Computed values

1. orthorhombic GaNiCuS₃ (space group C222₁, orthorhombic): DFT-r2SCAN net moment 0.0 μB per atom
2. Ba4SnS5 (space group I4): r2SCAN and r2SCAN+rVV10 (remark: has imaginary modes) electronic permittivity 5.29, refractive index 2.30, birefringence 0.051, reflectance below the gap 0.155, electronic polarisability 44.0 Å³ per formula unit, highest polar longitudinal frequency 285 cm-1
3. phosgenite (Pb₂CO₃Cl₂): DFT-r2SCAN isochoric specific heat at 298 K 0.285 J/(g K)
4. orthorhombic Al₃Au₂IrZrHf₂ (space group Amm2, orthorhombic): DFT-r2SCAN interband ε2 (3 eV) 15, interband ε2 (5 eV) 10